Computed values

RhPd4Pt4 [I4/mmm]
functional: r2SCAN meta-GGA
rhodium electric field gradient (V_zz): -0.93 ×10²¹ V/m²
electric field gradient asymmetry η at the rhodium nucleus: 0.00
palladium electric field gradient (V_zz): -0.22 ×10²¹ V/m²
unsigned quadrupole coupling constant (QCC) of Pd: 3.53 MHz
highest-frequency Pd NQR line: 1.02 MHz

RhPS [Pca21]
functional: r2SCAN meta-GGA
high-frequency dielectric constant: 15.2
phonon contribution to the static permittivity: 2.79
refractive index n: 3.90
birefringence Δn: 0.018
below-bandgap Fresnel reflectance: 0.350
electronic polarizability: 8.96 Å³ per formula unit

Ba2ZnBi2 [Ibam]
functional: r2SCAN+rVV10
11 component of the elastic stiffness tensor in Voigt notation: 65.4 GPa
12 component of the elastic stiffness tensor in Voigt notation: 16.8 GPa
13 component of the elastic stiffness tensor in Voigt notation: 16.2 GPa
22 component of the elastic stiffness tensor in Voigt notation: 71.6 GPa
23 component of the elastic stiffness tensor in Voigt notation: 11.6 GPa
33 component of the elastic stiffness tensor in Voigt notation: 70.7 GPa

LiCN [Pnma]
functional: r2SCAN meta-GGA
ρ: 1.04 g/cc
formation energy with respect to competing phases: 311 meV atom⁻¹
cohesive energy E_c: 4.98 eV per atom
experiment: density 1.0755 g/cm³ (orthorhombic)